compound & method & volume of the unit cell (Z = 2) [Å³] \\
\hline
YAH (yttrium monoaluminate) & DFT-r2SCAN & 117.5 \\